DFT results

crystal; space group; functional; result
Ta5Se2; I4/mmm, #139; r²SCAN+rVV10; "unit cell volume 262.9 Å³; number of formula units Z 2"
Ti3AsN2; P63/mmc, #194; DFT (r2SCAN); unit cell volume (12 atoms) 139.9 Å³
tetradymite-type Sb2SeTe2; -; PBE+D3(BJ); unit cell volume (hexagonal axes, Z = 3) 445.2 Å³
Zn5Se2Te3; R3m, #160; Stillinger-Weber (force field); "unit cell volume (hexagonal axes) 784.2 Å³; number of formula units Z 3"
MgCs2Cl4; I4/mmm, #139; hybrid DFT (HSE06); "unit cell volume 446.6 Å³; number of atoms in the cell 14; volume per atom 31.90 Å³"
Ca2BiPO6; Cmc21; DFT (r2SCAN); "unit cell volume 565.3 Å³; number of formula units Z 4; volume per atom 14.13 Å³"
WSSe; P-3m1, #164; PBE+D3(BJ); "unit cell volume 111.4 Å³; number of atoms in the cell 6"
ZrHf; P-6m2, #187; DFT (r2SCAN); "unit cell volume 45.80 Å³; number of atoms in the cell 2"